First-principles data

r2SCAN meta-GGA predicts that trigonal Hf₂N₂S (space group P3̄m1, #164) has a calculated smallest valence-to-conduction band separation at the same k-point of 2.32 eV and a calculated band gap with SOC of 1.20 eV.

HSE06 hybrid DFT gives monoclinic NpY₂Na₂S₆ (space group C2/m, #12) a calculated smallest valence-to-conduction band separation at the same k-point of 3.06 eV.